First-principles data

r²SCAN gives the Bi₆Ti₃O₁₄Te (100) surface [Pnc2, orthorhombic] a surface ionization potential of 5.34 eV.